Simulation summary

Calculations on Fe15Ti2Y2 (R-3m) with r²SCAN yield a unit cell volume (hexagonal axes, 57 atoms) of 807.1 Å³. With r2SCAN+rVV10, we obtain for ClCu2H3O3 (P2_1/m) a unit cell volume (18 atoms) of 192.2 Å³. Calculations on sillenite Bi12O20Ti with revPBE yield a unit cell volume of 1152 Å³ and a number of formula units Z of 2. Calculations on chalcopyrite BCuS2 with LDA yield a unit cell volume (Z = 4) of 215.4 Å³. Calculations on In2NNi6 (Fm-3m) with AM05 yield a unit cell volume (36 atoms) of 420.8 Å³ and a volume per atom of 11.69 Å³. Calculations on AlCu4Zn3 (I4/mmm) with LDA yield a unit cell volume of 192.6 Å³ and a number of atoms in the cell of 16. With PET-OMAD-S (machine-learned potential), we obtain for Rb4ICl3 (Pm-3m) a unit cell volume (8 atoms) of 313.7 Å³. With r2SCAN+rVV10, we obtain for Se5W (P-1) a unit cell volume (48 atoms) of 1284 Å³. With GGA-PBEsol, we obtain for N2OTaY (Ima2) a unit cell volume of 244.7 Å³ and a number of atoms in the cell of 20. Calculations on Nb2O5 (I4/mmm) with GGA-PBEsol yield a unit cell volume (14 atoms) of 263.7 Å³. Calculations on Y2AuIn (P4/mmm) with AM05 yield a unit cell volume of 96.30 Å³ and a number of atoms in the cell of 4. Calculations on Cl3HOTl4 (R3) with vdW-DF-cx yield a unit cell volume (hexagonal axes) of 706.9 Å³ and a number of atoms in the cell of 27. Calculations on SrHfTeO6 (P312) with N12 yield a unit cell volume of 130.8 Å³ and a number of atoms in the cell of 9. Calculations on Pt2Si2Y (I4/mmm) with r2SCAN+rVV10 yield a unit cell volume of 169.6 Å³, a number of atoms in the cell of 10 and a volume per atom of 16.96 Å³. Calculations on MoCrAs4 (Cm) with GGA-PBEsol yield a unit cell volume (12 atoms) of 188.3 Å³. With GFN1-xTB (tight binding), we obtain for B4N3P (Pmm2) a unit cell volume of 58.49 Å³ and a number of atoms in the cell of 8. Calculations on LiSrCu (Pnma) with r²SCAN yield a unit cell volume of 299.8 Å³ and a number of formula units Z of 4. Calculations on Ba14IrSr (Imm2) with r²SCAN yield a unit cell volume of 3871 Å³ and a number of formula units Z of 4. Calculations on MgNZr2 (R-3m) with r²SCAN yield a unit cell volume (hexagonal axes, 12 atoms) of 216.5 Å³. With GGA-PBE, we obtain for LaO6TaTi (P312) a unit cell volume of 124.0 Å³ and a number of formula units Z of 1. With MACE-MPA-0 (machine-learned potential), we obtain for MgPb2Se4Sn (Pm) a unit cell volume (8 atoms) of 265.3 Å³. With GGA-PBEsol, we obtain for F3GeRb (R3c) a unit cell volume (hexagonal axes, Z = 6) of 593.7 Å³ and a volume per atom of 19.79 Å³. With GGA-PBEsol, we obtain for TiCo2Al2 (R3m) a unit cell volume (hexagonal axes, 15 atoms) of 195.1 Å³. With GGA-PBEsol, we obtain for CaSrTe2 (R3m) a unit cell volume (hexagonal axes) of 407.3 Å³ and a number of formula units Z of 3. Calculations on LaNaO6Ti2 (Amm2) with GGA-PBE yield a unit cell volume (Z = 2) of 239.3 Å³ and a volume per atom of 11.97 Å³. Calculations on CaNb2O8Zr (I-4m2) with r²SCAN yield a unit cell volume (Z = 2) of 332.8 Å³. Calculations on CeN3Th (R-3m) with r²SCAN yield a unit cell volume (hexagonal axes, Z = 6) of 472.5 Å³. Calculations on Cu2Te (P6_3/mmc) with SG4 yield a unit cell volume of 111.9 Å³ and a number of atoms in the cell of 6. With GGA-PBEsol, we obtain for Ge4NbNi4W3 (Pm) a unit cell volume of 161.1 Å³, a number of formula units Z of 1 and a volume per atom of 13.42 Å³. With r2SCAN+rVV10, we obtain for InS3Si (R-3) a unit cell volume (hexagonal axes, Z = 6) of 651.0 Å³. With SCAN+rVV10, we obtain for C4Si3Ti (R3m) a unit cell volume (hexagonal axes) of 262.8 Å³, a number of atoms in the cell of 24 and a volume per atom of 10.95 Å³. With EAM (force field), we obtain for Cu3Ni2 (Immm) a unit cell volume of 116.4 Å³ and a number of formula units Z of 2.